* NbMo₅ (#10): DFT (PBEsol) conventional cell volume (6 atoms) 93.87 Å³
* corundum-type Ga₂O₃: r²SCAN+rVV10 conventional cell volume (hexagonal axes) 287.4 Å³, number of atoms in the cell 30
* PdPtI₄ (#2): optB86b-vdW conventional cell volume 391.8 Å³, number of atoms in the cell 12
* C₄₄H₃₄N₂O₆ (#2): rVV10 conventional cell volume (86 atoms) 776.2 Å³
* Zr2TiZn3 (P4/mmm): r2SCAN meta-GGA conventional cell volume 103.7 Å³, number of formula units Z 1
* monoclinic Nb₆C₅: r2SCAN meta-GGA conventional cell volume (Z = 2) 269.1 Å³
* Sn₂GeSi₅ (#6): r2SCAN meta-GGA conventional cell volume 190.6 Å³, number of formula units Z 1
* In₂GaP₃ (#115): PET-OMAD-S (machine-learned potential) conventional cell volume (Z = 2) 282.8 Å³, volume per atom 23.57 Å³
* Li₃HF₂ (#156): r2SCAN meta-GGA conventional cell volume (Z = 1) 59.64 Å³
* Ba₂SrIn₃Si₃H₃ (#146): MACE-MPA-0 (machine-learned potential) conventional cell volume (hexagonal axes, 36 atoms) 809.4 Å³
* FeCoPt₂ (#65): EAM (force field) conventional cell volume 411.1 Å³, number of atoms in the cell 32
* LiBaCl₃ (#221): SevenNet-0+D3(BJ) (machine-learned potential) conventional cell volume 114.9 Å³, number of atoms in the cell 5, volume per atom 22.98 Å³
* SnSe (#156): r²SCAN+rVV10 conventional cell volume 60.95 Å³, number of formula units Z 1
* Li₄CdB₄ (#164): r2SCAN meta-GGA conventional cell volume 112.4 Å³, number of atoms in the cell 9, volume per atom 12.49 Å³
* Y₂In₂Al (#12): r2SCAN meta-GGA conventional cell volume (20 atoms) 504.0 Å³
* Cd₂Bi₂Te₅ (#164): rev-vdW-DF2 conventional cell volume 303.9 Å³, number of formula units Z 1, volume per atom 33.77 Å³